formula; symmetry; system; method; result
Sb4(P2Se6)3; P21/c; arsenic at the selenium position, Wyckoff position 4e at (0.16, 0.65, 0.11); r²SCAN+rVV10 with HSE06 band edges; "E_ZPL (electron capture, initial charge 0) 1.53 eV; reorganisation energy λ for electron capture by a centre of charge 0 0.47 eV; average vibrational quantum for electron capture by a centre of charge 0 19 meV; HR factor S, lower limit (e⁻ capture, charge state 0) 24.6; classical barrier for electron capture by multiphonon emission at a center of charge 0 0.60 eV; emission maximum assuming radiative electron capture by a center of charge 0 1.06 eV"
Ba3GeSe4; Pm; -; HSE06 hybrid DFT; calculated E_gap 1.6 eV
MoReS4; C2/m; free-standing 2D crystal, 1 monolayer; r²SCAN+D3(BJ); cleavage energy Ecl 0.4 J/m2
Ba2(O2)F2; P21/c; -; HSE06 hybrid DFT; "calculated minimum direct energy gap 5.11 eV; calculated band gap including spin-orbit coupling 5.06 eV"